DFT results

At the HSE06+SOC level, the Ga₀.₆₈₇₅Al₀.₃₁₂₅N–Ga₀.₈₇₅In₀.₁₂₅N heterointerface, strained to Mg₀.₀₆₂₅Zn₀.₉₃₇₅O (0001) shows a conduction band step from Ga0.6875Al0.3125N to Ga0.875In0.125N of -0.621 eV, a calculated Eg(Al₀.₃₁₂₅Ga₀.₆₈₇₅N) of 3.548 eV and a calculated Eg(In₀.₁₂₅Ga₀.₈₇₅N) of 2.683 eV. At the r2SCAN+U level, Ni₃O₈Zn₂ (C2/m) (600 K) shows an a-axis κph within one 100 nm crystallite of 3.5 W/m-K, an intragrain lattice thermal conductivity along b for a grain size of 100 nm of 5.9 W/m-K and a grain-interior phonon thermal conductivity parallel to c at 100 nm grain size of 6.7 W/m-K. At the DFT (r2SCAN) level, MgO₆RuYb₂ (R3̄) shows a zz component of the Mg electric-field-gradient tensor in its principal axis system of 0.74 ×10²¹ V/m², a magnesium electric field gradient (EFG) asymmetry parameter of 0.04, a magnitude of CQ(Mg) of 3.55 MHz, a highest Mg NQR frequency of 1.07 MHz, a zz component of the Ru electric-field-gradient tensor in its principal axis system of -8.40 ×10²¹ V/m² and a ruthenium electric field gradient (EFG) asymmetry parameter of 0.04. According to DFT (r2SCAN), In₃Pd₄Sn (Im3̄m) has a per-atom electron population of the occupied Sn(5s) states of 1.3, an occupied Sn 5s band centre relative to EF of -8.12 eV, a per-atom electron population of the occupied Sn(5p) states of 2.6 and an occupied Sn 5p band centre relative to EF of -4.01 eV. At the DFT (r2SCAN) level, Rh₇Ta₃ (C2/m) shows a perceptual lightness L* of 81, an a* (CIELAB colour) of 0.00, a CIELAB yellow-blue coordinate b* of -2 and a CIE 1976 a,b chroma of 2. According to DFT (r2SCAN), Au₃LaSn (Cmcm) has an avg. Bader vol. (La) of 21.8 Å3, an avg. Bader vol. (Au) of 24.9 Å3 and an avg. Bader vol. (Sn) of 20.7 Å3. At the DFT (PBEsol) level, Sc2SbS (R3m) shows a lowest zone-center optical phonon frequency (negative if imaginary) of 151.2 1/cm, a phonon-limited in-plane resistivity ρab at 300 K of 62.34 μΩ-cm, a phonon-induced electrical resistivity in the c direction at 300 K of 164.8 μΩ-cm, a λ of 0.516 and an electron mean free path (EMFP) at 300 K of 2.756 nm. At the DFT (PBEsol) level, L12 Pd₃Pt ((001) plane strained biaxially by -1%) shows a DOS within ~0.2 eV of EF of 1.854 states/eV per atom, an energy relative to the unstrained structure of 1.869 meV/atom and an average in-plane normal stress (+ tensile, − compressive) of -2.210 GPa. At the DFT (r2SCAN) level, ordered Ba₀.₅Sr₀.₅AuIn (P3̄m1) shows a V/N of 29.2 Å^3/atom. At the r2SCAN+rVV10 level, Cs₂Li₂Se₄Ti (C222) shows a V/N of 29.8 Å^3/atom. According to DFT (r2SCAN), TiNb2C3 (C2/m) has a V/N of 10.9 Å^3/atom. According to DFT (LDA), Al₃NiW₂ (R3̄m) ([0001] axis strained uniaxially by -4.5%) has a calculated energy band gap of 0.00 eV. According to DFT (r2SCAN), Co₂InLa₆ (Immm) has a product of resistivity and electron mean free path along the least favourable axis of 35.9 ×10⁻¹⁶ Ω m². At the hybrid DFT (HSE06) level, the BaCu₂Te₂ (001) surface (Pnma) (CuTe-terminated, with Cu beneath, from the bulk band edges) shows a surface ionization potential (IP) of 4.72 eV. At the DFT (r2SCAN) level, the GdFeO3-type O₃RuSr (010) surface (O-terminated, with Ru beneath) shows a work function Φ of 4.78 eV. In the lab, O3RuSr (Pnma) shows a work function of 5.3 eV (approximate value). At the MACE-MPA-0 (machine-learned potential) level, B₃CrMo (Amm2) (superlattice with 1/1 periodicity) shows a V/N of 8.7 Å^3/atom.